rhombohedral CsBa<sub>2</sub>PtAg<sub>4</sub> in R-3m, no. 166 by DFT-r2SCAN => cell volume (hexagonal axes) 778.6 Å³, number of formula units Z 3, volume per atom 32.44 Å³
Co3Fe in P63/mmc by AM05 => unit cell volume 84.03 Å³, number of formula units Z 2